Calculated properties

[r2SCAN+rVV10] BaGeSe3 (Cmce): square root of the per-axis mean-square displacement (MSD) of Ba at 298 K = 0.133 Å, square root of the per-axis mean-square displacement (MSD) of Ge at 298 K = 0.110 Å, square root of the per-axis mean-square displacement (MSD) of Se at 298 K = 0.125 Å
[r2SCAN+rVV10] KNdTe4 (potassium neodymium telluride) (P4/nbm): square root of the per-axis mean-square displacement (MSD) of K at 298 K = 0.155 Å, square root of the per-axis mean-square displacement (MSD) of Nd at 298 K = 0.110 Å, square root of the per-axis mean-square displacement (MSD) of Te at 298 K = 0.120 Å